{"compound": "orthorhombic CrLaOS₂", "space_group": "Pnma", "system": "at 600 K", "method": "r2SCAN", "intragrain lattice thermal conductivity along a for a grain size of 100 nm [W m-1 K-1]": 1.8, "single-grain lattice thermal conductivity κl (b axis, 100 nm grain) [W m-1 K-1]": 4.9, "κL ∥ c (within one 100 nm grain) [W m-1 K-1]": 1.4}
{"compound": "orthorhombic Na₂Mo₂O₇ (sodium dimolybdate)", "space_group": "Cmce", "system": "at 300 K", "method": "r2SCAN", "intragrain lattice thermal conductivity along a for a grain size of 100 nm [W m-1 K-1]": 2.3, "single-grain lattice thermal conductivity κl (b axis, 100 nm grain) [W m-1 K-1]": 1.1, "κL ∥ c (within one 100 nm grain) [W m-1 K-1]": 1.0}
{"compound": "rhombohedral La₂NiO₆Zn", "space_group": "R3̄", "system": "at 300 K", "method": "r2SCAN+U", "intragrain lattice thermal conductivity along a for a grain size of 100 nm [W m-1 K-1]": 2.0, "single-grain lattice thermal conductivity κl (b axis, 100 nm grain) [W m-1 K-1]": 2.0, "κL ∥ c (within one 100 nm grain) [W m-1 K-1]": 2.5}
{"compound": "Rb4La3CeSe8", "space_group": "R-3m", "system": "at 300 K", "method": "r2SCAN+rVV10", "intragrain lattice thermal conductivity along a for a grain size of 100 nm [W m-1 K-1]": 2.8, "single-grain lattice thermal conductivity κl (b axis, 100 nm grain) [W m-1 K-1]": 2.8, "κL ∥ c (within one 100 nm grain) [W m-1 K-1]": 1.4}
{"compound": "hexagonal As₄IKO₆", "space_group": "P6/mmm", "system": "at 300 K", "method": "r2SCAN+rVV10", "intragrain lattice thermal conductivity along a for a grain size of 100 nm [W m-1 K-1]": 5.0, "single-grain lattice thermal conductivity κl (b axis, 100 nm grain) [W m-1 K-1]": 5.0, "κL ∥ c (within one 100 nm grain) [W m-1 K-1]": 0.46}
{"compound": "trigonal Pd₃P₂S₈ (palladium thiophosphate)", "space_group": "P3̄m1", "system": "at 300 K", "method": "r2SCAN+rVV10", "intragrain lattice thermal conductivity along a for a grain size of 100 nm [W m-1 K-1]": 2.2, "single-grain lattice thermal conductivity κl (b axis, 100 nm grain) [W m-1 K-1]": 2.2, "κL ∥ c (within one 100 nm grain) [W m-1 K-1]": 1.4}
{"compound": "tetragonal O₆RuSbSn", "space_group": "P4₂nm", "system": "at 600 K", "method": "r2SCAN", "intragrain lattice thermal conductivity along a for a grain size of 100 nm [W m-1 K-1]": 8.9, "single-grain lattice thermal conductivity κl (b axis, 100 nm grain) [W m-1 K-1]": 8.9, "κL ∥ c (within one 100 nm grain) [W m-1 K-1]": 10}
{"compound": "ErBi2O4Cl", "space_group": "P4/mmm", "system": "at 300 K", "method": "r2SCAN", "intragrain lattice thermal conductivity along a for a grain size of 100 nm [W m-1 K-1]": 6.8, "single-grain lattice thermal conductivity κl (b axis, 100 nm grain) [W m-1 K-1]": 6.8, "κL ∥ c (within one 100 nm grain) [W m-1 K-1]": 0.84}
{"compound": "LaMnOSe2", "space_group": "C2/m", "system": "at 600 K", "method": "r2SCAN", "remark": "metallic, and in good metals electrons carry most of the heat; the lattice part leaves out scattering by electrons, so may be too high", "intragrain lattice thermal conductivity along a for a grain size of 100 nm [W m-1 K-1]": 1.6, "single-grain lattice thermal conductivity κl (b axis, 100 nm grain) [W m-1 K-1]": 1.7, "κL ∥ c (within one 100 nm grain) [W m-1 K-1]": 1.2}
{"compound": "trigonal F₆Rb₂Tc", "space_group": "P3̄m1", "system": "at 300 K", "method": "r2SCAN", "intragrain lattice thermal conductivity along a for a grain size of 100 nm [W m-1 K-1]": 1.1, "single-grain lattice thermal conductivity κl (b axis, 100 nm grain) [W m-1 K-1]": 1.1, "κL ∥ c (within one 100 nm grain) [W m-1 K-1]": 0.93}
{"compound": "tetragonal BaAl₂S₄ (barium thioaluminate)", "space_group": "P4/nbm", "system": "at 300 K", "method": "r2SCAN+rVV10", "intragrain lattice thermal conductivity along a for a grain size of 100 nm [W m-1 K-1]": 1.8, "single-grain lattice thermal conductivity κl (b axis, 100 nm grain) [W m-1 K-1]": 1.8, "κL ∥ c (within one 100 nm grain) [W m-1 K-1]": 8.9}
{"compound": "Sr5Se4S", "space_group": "I4/mmm", "system": "at 300 K", "method": "r2SCAN+rVV10", "intragrain lattice thermal conductivity along a for a grain size of 100 nm [W m-1 K-1]": 7.4, "single-grain lattice thermal conductivity κl (b axis, 100 nm grain) [W m-1 K-1]": 7.4, "κL ∥ c (within one 100 nm grain) [W m-1 K-1]": 4.4}
{"compound": "orthorhombic Cu₂O₃ (copper(III) oxide)", "space_group": "Fdd2", "system": "at 600 K", "method": "r2SCAN", "intragrain lattice thermal conductivity along a for a grain size of 100 nm [W m-1 K-1]": 11, "single-grain lattice thermal conductivity κl (b axis, 100 nm grain) [W m-1 K-1]": 8.0, "κL ∥ c (within one 100 nm grain) [W m-1 K-1]": 4.8}
{"compound": "calcite-type magnesium carbonate", "system": "at 600 K", "method": "r2SCAN", "intragrain lattice thermal conductivity along a for a grain size of 100 nm [W m-1 K-1]": 7.3, "single-grain lattice thermal conductivity κl (b axis, 100 nm grain) [W m-1 K-1]": 7.3, "κL ∥ c (within one 100 nm grain) [W m-1 K-1]": 6.8}
{"compound": "monoclinic PSe", "space_group": "C2/m", "system": "at 600 K", "method": "r2SCAN+rVV10", "intragrain lattice thermal conductivity along a for a grain size of 100 nm [W m-1 K-1]": 0.34, "single-grain lattice thermal conductivity κl (b axis, 100 nm grain) [W m-1 K-1]": 5.0, "κL ∥ c (within one 100 nm grain) [W m-1 K-1]": 0.42}
{"compound": "Zn2GeSiN4", "space_group": "I-4", "system": "at 300 K", "method": "r2SCAN", "intragrain lattice thermal conductivity along a for a grain size of 100 nm [W m-1 K-1]": 14, "single-grain lattice thermal conductivity κl (b axis, 100 nm grain) [W m-1 K-1]": 14, "κL ∥ c (within one 100 nm grain) [W m-1 K-1]": 14}
{"compound": "MnOF", "space_group": "P41212", "system": "at 300 K", "method": "r2SCAN+U", "intragrain lattice thermal conductivity along a for a grain size of 100 nm [W m-1 K-1]": 7.6, "single-grain lattice thermal conductivity κl (b axis, 100 nm grain) [W m-1 K-1]": 7.6, "κL ∥ c (within one 100 nm grain) [W m-1 K-1]": 11}
{"compound": "monocalcium aluminate-II", "system": "at 600 K", "method": "r2SCAN", "intragrain lattice thermal conductivity along a for a grain size of 100 nm [W m-1 K-1]": 1.7, "single-grain lattice thermal conductivity κl (b axis, 100 nm grain) [W m-1 K-1]": 1.9, "κL ∥ c (within one 100 nm grain) [W m-1 K-1]": 2.0}
{"compound": "rhombohedral Ga₂(SeO₄)₃ (gallium selenate)", "space_group": "R3̄", "system": "at 300 K", "method": "r2SCAN", "intragrain lattice thermal conductivity along a for a grain size of 100 nm [W m-1 K-1]": 1.3, "single-grain lattice thermal conductivity κl (b axis, 100 nm grain) [W m-1 K-1]": 1.3, "κL ∥ c (within one 100 nm grain) [W m-1 K-1]": 1.3}
{"compound": "orthorhombic AlNa₃P₂", "space_group": "Ibam", "system": "at 300 K", "method": "r2SCAN", "intragrain lattice thermal conductivity along a for a grain size of 100 nm [W m-1 K-1]": 1.1, "single-grain lattice thermal conductivity κl (b axis, 100 nm grain) [W m-1 K-1]": 1.1, "κL ∥ c (within one 100 nm grain) [W m-1 K-1]": 1.8}
{"compound": "rhombohedral I₃RhTe₆", "space_group": "R3̄c", "system": "at 300 K", "method": "r2SCAN+rVV10", "intragrain lattice thermal conductivity along a for a grain size of 100 nm [W m-1 K-1]": 0.38, "single-grain lattice thermal conductivity κl (b axis, 100 nm grain) [W m-1 K-1]": 0.38, "κL ∥ c (within one 100 nm grain) [W m-1 K-1]": 1.5}
{"compound": "trigonal As₂CaO₆", "space_group": "P3̄1m", "system": "at 300 K", "method": "r2SCAN", "intragrain lattice thermal conductivity along a for a grain size of 100 nm [W m-1 K-1]": 14, "single-grain lattice thermal conductivity κl (b axis, 100 nm grain) [W m-1 K-1]": 14, "κL ∥ c (within one 100 nm grain) [W m-1 K-1]": 5.0}
{"compound": "monoclinic MnPSe₄", "space_group": "C2/m", "system": "at 300 K", "method": "r2SCAN+rVV10", "remark": "metallic, and in good metals electrons carry most of the heat; the lattice part leaves out scattering by electrons, so may be too high", "intragrain lattice thermal conductivity along a for a grain size of 100 nm [W m-1 K-1]": 0.93, "single-grain lattice thermal conductivity κl (b axis, 100 nm grain) [W m-1 K-1]": 8.3, "κL ∥ c (within one 100 nm grain) [W m-1 K-1]": 9.2}
{"compound": "AlF3", "space_group": "P4/nmm", "system": "at 600 K", "method": "r2SCAN", "intragrain lattice thermal conductivity along a for a grain size of 100 nm [W m-1 K-1]": 3.3, "single-grain lattice thermal conductivity κl (b axis, 100 nm grain) [W m-1 K-1]": 3.3, "κL ∥ c (within one 100 nm grain) [W m-1 K-1]": 3.0}
{"compound": "monoclinic HfO₆SnSr₂", "space_group": "P2₁/c", "system": "at 300 K", "method": "r2SCAN", "intragrain lattice thermal conductivity along a for a grain size of 100 nm [W m-1 K-1]": 3.4, "single-grain lattice thermal conductivity κl (b axis, 100 nm grain) [W m-1 K-1]": 3.4, "κL ∥ c (within one 100 nm grain) [W m-1 K-1]": 3.3}
{"compound": "rhombohedral C₂CaNiO₆", "space_group": "R3̄", "system": "at 300 K", "method": "r2SCAN+U", "intragrain lattice thermal conductivity along a for a grain size of 100 nm [W m-1 K-1]": 5.4, "single-grain lattice thermal conductivity κl (b axis, 100 nm grain) [W m-1 K-1]": 5.4, "κL ∥ c (within one 100 nm grain) [W m-1 K-1]": 4.1}
{"compound": "monoclinic Ag₄Ni₃O₁₀Sb₂", "space_group": "C2/m", "system": "at 300 K", "method": "r2SCAN+U", "intragrain lattice thermal conductivity along a for a grain size of 100 nm [W m-1 K-1]": 7.0, "single-grain lattice thermal conductivity κl (b axis, 100 nm grain) [W m-1 K-1]": 5.7, "κL ∥ c (within one 100 nm grain) [W m-1 K-1]": 8.9}
{"compound": "orthorhombic Ga₂Se₂SrTe₂", "space_group": "Cccm", "system": "at 600 K", "method": "r2SCAN+rVV10", "intragrain lattice thermal conductivity along a for a grain size of 100 nm [W m-1 K-1]": 1.1, "single-grain lattice thermal conductivity κl (b axis, 100 nm grain) [W m-1 K-1]": 0.57, "κL ∥ c (within one 100 nm grain) [W m-1 K-1]": 0.47}
{"compound": "K2SiP2", "space_group": "Ibam", "system": "at 600 K", "method": "r2SCAN+rVV10", "intragrain lattice thermal conductivity along a for a grain size of 100 nm [W m-1 K-1]": 0.76, "single-grain lattice thermal conductivity κl (b axis, 100 nm grain) [W m-1 K-1]": 0.71, "κL ∥ c (within one 100 nm grain) [W m-1 K-1]": 2.1}
{"compound": "tetragonal BaP₂Si₂", "space_group": "P4₂mc", "system": "at 600 K", "method": "r2SCAN", "intragrain lattice thermal conductivity along a for a grain size of 100 nm [W m-1 K-1]": 1.1, "single-grain lattice thermal conductivity κl (b axis, 100 nm grain) [W m-1 K-1]": 1.1, "κL ∥ c (within one 100 nm grain) [W m-1 K-1]": 1.0}
{"compound": "rhombohedral AsFeMg₂O₆", "space_group": "R3", "system": "at 600 K", "method": "r2SCAN+U", "intragrain lattice thermal conductivity along a for a grain size of 100 nm [W m-1 K-1]": 4.5, "single-grain lattice thermal conductivity κl (b axis, 100 nm grain) [W m-1 K-1]": 4.5, "κL ∥ c (within one 100 nm grain) [W m-1 K-1]": 4.1}
{"compound": "monoclinic Bi₂OS₂", "space_group": "C2/m", "system": "at 300 K", "method": "r2SCAN+rVV10", "intragrain lattice thermal conductivity along a for a grain size of 100 nm [W m-1 K-1]": 0.82, "single-grain lattice thermal conductivity κl (b axis, 100 nm grain) [W m-1 K-1]": 3.9, "κL ∥ c (within one 100 nm grain) [W m-1 K-1]": 0.94}